{"formula": "LiLaSb2", "sg": "P4/nmm", "case": "interstitial Li", "xc": "r2SCAN+rVV10", "binding energy of one added Li atom [eV]": 0.99, "voltage for one added Li atom [V]": 0.99, "volume that one added Li atom takes up [Å³]": 9.6, "change of the cell's net moment with one Li atom added [μB]": 0.00}